{"compound": "Hf₂ZrTiSi₄", "space_group": "Pm, #6", "method": "DFT-r2SCAN", "calculated VBM–CBM gap [eV]": 0.00}
{"compound": "Ac3AgCo2O9", "space_group": "Cc", "method": "DFT-HSE06", "calculated VBM–CBM gap [eV]": 1.57}
{"compound": "MnSi₆C₅N₂", "space_group": "Cmc2₁, #36", "method": "DFT-r2SCAN", "calculated VBM–CBM gap [eV]": 2.44}
{"compound": "Mg₂Zn₄S₅Se", "space_group": "P3m1, #156", "method": "PBEsol+U", "calculated VBM–CBM gap [eV]": 1.71}
{"compound": "La2TaVO8", "space_group": "Cm", "method": "DD-r²SCANH with spin-orbit coupling", "calculated VBM–CBM gap [eV]": 3.54}
{"compound": "HgZnTe₂", "space_group": "P4̄m2, #115", "system": "ε_biax = -3% in the (001) plane", "method": "GW (G0W0 from r²SCAN)", "calculated VBM–CBM gap [eV]": 0.79}
{"compound": "C₁₈H₁₈Br₂N₂", "space_group": "P2₁/c, #14", "method": "DFT-HSE06", "calculated VBM–CBM gap [eV]": 4.15}
{"compound": "Rb₂NiS₂", "system": "(010)-cut slab, around 11 Å in thickness, indices relative to the ordered structure's axes, outermost S exchanged for O", "method": "DFT-HSE06", "calculated VBM–CBM gap [eV]": 1.00}